Q: What does DFT (r2SCAN) give for ZnGeN₂ (Ima2)?
A: The volume of the conventional unit cell is 215.5 Å³ and the number of formula units Z is 4.

Q: What does DFT-PBE give for Al₂NP (R3m)?
A: The volume of the conventional unit cell (hexagonal axes, Z = 3) is 183.5 Å³.

Task: estimate the DFT (r2SCAN) result for IrPtNiAl3 (P4mm).
Answer: volume of the conventional unit cell 79.21 Å³, number of formula units Z 1 and volume per atom 13.20 Å³

Task: estimate the optB88-vdW result for La₃Si₂ (lanthanum silicide) (P4/mbm).
Answer: volume of the conventional unit cell (10 atoms) 278.6 Å³

Q: What does DFT-PBEsol give for BaZnOSe (Cmcm)?
A: The volume of the conventional unit cell is 323.8 Å³, the number of atoms in the cell is 16 and the volume per atom is 20.24 Å³.

Q: What does hybrid DFT (HSE06) give for BaCa₃N₂F₂ (P2/c)?
A: The volume of the conventional unit cell is 277.0 Å³, the number of formula units Z is 2 and the volume per atom is 17.31 Å³.

Q: What does DFT-PBEsol give for HfZrTi₄ intermetallic (Immm)?
A: The volume of the conventional unit cell is 221.5 Å³, the number of formula units Z is 2 and the volume per atom is 18.46 Å³.

Q: What does r2SCAN+D3(BJ) give for InN (indium nitride)?
A: The volume of the conventional unit cell is 61.79 Å³ and the number of atoms in the cell is 4.

Task: estimate the DFT (r2SCAN) result for Ba₉Hf₇O₂₁ (barium hafnium oxide) (P4/mmm).
Answer: volume of the conventional unit cell 594.2 Å³ and number of atoms in the cell 37

Q: What does DFT-PBEsol give for K3CrO4 (I-42m)?
A: The volume of the conventional unit cell is 290.5 Å³ and the number of atoms in the cell is 16.

Task: estimate the DFT-PBEsol result for VCo₄Al₃ intermetallic (P4/mmm).
Answer: volume of the conventional unit cell (Z = 1) 90.98 Å³

Task: estimate the r2SCAN+rVV10 result for Ca₄Ag₃Bi₈ intermetallic (P4̄m2).
Answer: volume of the conventional unit cell (15 atoms) 418.8 Å³

Q: What does N12 give for HgSe (mercury selenide) (R3m)?
A: The volume of the conventional unit cell (hexagonal axes, 24 atoms) is 710.6 Å³ and the volume per atom is 29.61 Å³.

Q: What does DFT (r2SCAN) give for NaLiCl₂ (sodium lithium chloride) (R3̄m)?
A: The volume of the conventional unit cell (hexagonal axes, 12 atoms) is 232.1 Å³ and the volume per atom is 19.34 Å³.

Q: What does DFT-PBEsol give for B1 KH?
A: The volume of the conventional unit cell (8 atoms) is 176.0 Å³.

Task: estimate the r2SCAN+U result for Na₂FeO₃ (sodium iron oxide) (P1̄).
Answer: volume of the conventional unit cell 129.6 Å³ and number of atoms in the cell 12

Task: estimate the DFT (LDA) result for Ti2MoGa (P4/mmm).
Answer: volume of the conventional unit cell 59.53 Å³ and number of atoms in the cell 4

Task: estimate the DFT (r2SCAN) result for ThRuBN (P4/nmm).
Answer: volume of the conventional unit cell 109.8 Å³ and number of atoms in the cell 8

Task: estimate the DFT (r2SCAN) result for U₃SnN (uranium tin nitride) (Pm3̄m).
Answer: volume of the conventional unit cell 113.2 Å³ and number of formula units Z 1

Task: estimate the MACE-MPA-0 (machine-learned potential) result for 2H-SiC.
Answer: volume of the conventional unit cell 42.48 Å³, number of formula units Z 2 and volume per atom 10.62 Å³

Q: What does DFT-PBEsol give for MnO (manganese oxide) (Cm)?
A: The volume of the conventional unit cell is 144.7 Å³ and the number of formula units Z is 6.

Q: What does PBEsol+D3(BJ) give for KNa₂SbO₄ (I4̄2m)?
A: The volume of the conventional unit cell is 246.8 Å³, the number of atoms in the cell is 16 and the volume per atom is 15.43 Å³.

Task: estimate the PET-MAD-S 1.6+D3(BJ) (machine-learned potential) result for BiSbAs₂SeTe₅ (Cm).
Answer: volume of the conventional unit cell (Z = 2) 611.1 Å³

Task: estimate the DFT (r2SCAN) result for stibnite Sb₂S₃.
Answer: volume of the conventional unit cell 519.6 Å³, number of formula units Z 4 and volume per atom 25.98 Å³